Formula  Symmetry  Theory  Remark  Calculated E_gap [eV]
intermetallic SrIrZn2  No. 63  r2SCAN  -  0.00
thallium tin selenide Tl4SnSe3  No. 140  HSE06  without spin-orbit coupling  0.00